DFT results

Compound & Symmetry & System & Functional & Remark & Result \\
\hline
MoO$_3$ & #7 & - & r2SCAN+rVV10 & - & pressure derivative of the band gap 24.3 meV/GPa; calculated volume deformation potential of the band gap a$_V$ -0.97 eV; calculated V(∂E$_g$^dir/∂V) -1.78 eV; bulk modulus B 40.0 GPa \\
In$_3$Nb$_{12}$Sb & #47 & 121Sb Mössbauer spectrum & r2SCAN & - & Sb isomer shift relative to InSb 3.19 mm/s; Sb quadrupole interaction eQV_zz -0.23 mm/s; V$_{zz}$(Sb) 0.53 ×10²¹ V/m²; (V$_{xx}$ − V$_{yy}$)/V$_{zz}$ at the Sb site 0.54 \\
HfScY$_2$As$_4$ & #10 & - & r2SCAN & - & optical dielectric constant (real part, 633 nm) 10; absorptive part ε$_2$ of the complex permittivity for 633 nm light 8.8 \\
InPb$_2$LiO$_6$ & #146 & - & r2SCAN & - & energy above the ground-state hull 10 meV/atom; cohesive energy 4.03 eV per atom; volumetric mass density 8.19 g/cm³; formation energy with SOC -1.311 eV per atom \\
Ag(111) on TaC(001) (rock salt structure) & - & - & r2SCAN+rVV10 & - & interfacial cleavage energy 1.68 J m⁻²; metal–substrate work of adhesion W$_a$ (not exceeding 2σ_metal) 1.68 J m⁻²; wetting angle θ 69 degrees; equilibrium interfacial distance d$_0$ 2.63 Å \\
InPtTb & #189 & - & r2SCAN & - & d$_{NN}$(Pt–In) 2.77 Å; d$_{NN}$(Tb–Pt) 3.02 Å \\
Cu$_3$AsS$_4$ & #31 & - & r2SCAN & - & per-axis rms displacement of Cu atoms from equilibrium at 298 K 0.117 Å; per-axis rms displacement of As atoms from equilibrium at 298 K 0.082 Å; per-axis rms displacement of S atoms from equilibrium at 298 K 0.093 Å \\
C$_7$H$_6$CuIN$_4$ & #2 & - & r2SCAN+rVV10 & - & m$_e$* (4° from [1−11]) 2.9 m_e; m$_e$* (21° from [111]) 4.2 m_e; m$_e$* (13° from [10−1]) 30 m_e \\
Cs$_2$C$_{14}$As$_3$ & #2 & - & r2SCAN+rVV10 & - & volumetric mass density 3.05 g/cm³; ΔE vs. competing phases 35 meV/atom; cohesive energy 6.37 eV per atom; N(E$_F$) 0.17 per eV per atom \\
InSbTe$_2$ & #160 & - & r2SCAN+SOC & The undoped crystal's own electrons and holes change the coefficient by 10 μV/K or more up to 10²⁰ per cm³ at 300 K, up to 10²⁰ at 600 K and up to 10²⁰ at 900 K, and the second set's often at heavier doping and lower temperature too. Those values hang on the overlap, and on giving electrons and holes the same relaxation time. r2SCAN can close a real gap. HSE06 gives these bands no gap & n$_i$ at 300 K 4.8e+19 per cm³; n$_i$ at 600 K 7.3e+19 per cm³; n$_i$ at 900 K 1.2e+20 per cm³ \\
anti-La2O3-type Mg$_3$N$_2$ & - & - & PBEsol & - & lowest zone-centre optic mode frequency (negative when imaginary) 204.6 1/cm \\
LiCrGeO4 & P4122 & - & r2SCAN & - & formation enthalpy -2.2 eV per atom \\